Calculations on Mg7CdSi4 (magnesium cadmium silicide) (P-43m) with r2SCAN yield a unit cell volume of 253.7 Å³ and a number of atoms in the cell of 12.
With r2SCAN+U, we obtain for AgMnF5 (silver manganese fluoride) (P-1) a cell volume (Z = 2) of 193.1 Å³.
With PET-OMAD-S (machine-learned potential), we obtain for Au3BrI2 (Imm2) a unit cell volume (12 atoms) of 385.7 Å³.
Calculations on ZrTa2Os2Ir intermetallic (Imma) with r2SCAN yield a unit cell volume of 397.0 Å³ and a number of atoms in the cell of 24.
Calculations on D1a MoNi4 with PBEsol yield a volume of the conventional unit cell of 112.2 Å³ and a number of atoms in the cell of 10.
Calculations on Y2Re4SiGeC2 (Amm2) with MACE-MPA-0 (machine-learned potential) yield a unit cell volume of 319.1 Å³ and a number of formula units Z of 2.
With PBEsol, we obtain for Sc2AuZn intermetallic (P4/mmm) a conventional cell volume (4 atoms) of 73.69 Å³.
Calculations on low quartz (SiO2) with PBE yield a volume of the unit cell of 120.5 Å³ and a number of atoms in the cell of 9.
With MACE-MPA-0 (machine-learned potential), we obtain for Co3Al4 intermetallic (C2/m) a unit cell volume (14 atoms) of 201.0 Å³.
With r2SCAN+D3(BJ), we obtain for Sc4OSe3 (Cmmm) a conventional cell volume of 284.1 Å³ and a number of formula units Z of 2.
With PBEsol, we obtain for B2 CoAl (Pm-3m) a volume of the unit cell (2 atoms) of 22.49 Å³.
Calculations on Ba2Au3P3 (barium gold phosphide) (Immm) with r2SCAN yield a cell volume (Z = 4) of 736.1 Å³.